Calculated properties

## tetragonal Sc6In2CN (No. 123), superlattice with 2/2 periodicity
DFT-r2SCAN results
volume: 18.3 Å³ per atom